SCAN run on jadarite (NaLiHSiB₃O₈) finished: E_form = -2.54 eV atom⁻¹
r2SCAN run on Al1 Rh1 Y2 (space group P2₁/m) finished: E_form = -0.67 eV atom⁻¹
r2SCAN run on Ag1 Cu2 Zn3 (space group P4/mmm) finished: E_form = -0.08 eV atom⁻¹
r2SCAN run on Ag1 P1 Pd5 (space group P4/mmm) finished: E_form = -0.33 eV atom⁻¹
PBEsol run on Ag2 Ba1 Si1 (space group R3m) finished: E_form = -0.19 eV atom⁻¹
r2SCAN run on Cu1 Pd1 Rh1 Sb1 (space group F-43m) finished: E_form = -0.26 eV atom⁻¹
PET-OMAD-S (machine-learned potential) run on Pd5 Ta1 (space group C2/m) finished: E_form = -0.44 eV atom⁻¹
r2SCAN+rVV10 run on Nb3 S6 Ti1 (space group Pmma) finished: E_form = -1.46 eV atom⁻¹
LDA run on MgYCu2 (space group Fm-3m) finished: E_form = -0.19 eV atom⁻¹
r2SCAN run on Hf2 Nb1 Zn1 (space group P4/mmm) finished: E_form = -0.06 eV atom⁻¹
r2SCAN+U run on Co2 O8 P2 Sr1 (space group P-1) finished: E_form = -2.45 eV atom⁻¹
r2SCAN+rVV10 run on K10 O16 P4 Sn1 (space group P1) finished: E_form = -2.38 eV atom⁻¹
r2SCAN run on Ag2 Ca8 Ga1 (space group Cm) finished: E_form = -0.16 eV atom⁻¹
r2SCAN run on Ca3 O5 Ru1 (space group Pbcm) finished: E_form = -2.44 eV atom⁻¹
HSE06 run on Cd1 Pb4 Te5 (space group I4/mmm) finished: E_form = -0.44 eV atom⁻¹
r2SCAN+rVV10 run on Ba2 Bi7 Pd12 (space group P-3) finished: E_form = -0.44 eV atom⁻¹